Calculated properties

Q: What does r²SCAN+rVV10 give for BaCa2Ru2O7 in Cmc21, no. 36?
A: The shear modulus μ is 67 GPa and the E-modulus is 177 GPa.

Task: estimate the r²SCAN result for CuZn3 in P63/mmc.
Answer: mean Bader charge on copper atoms -0.20 e and mean Bader charge on zinc atoms 0.07 e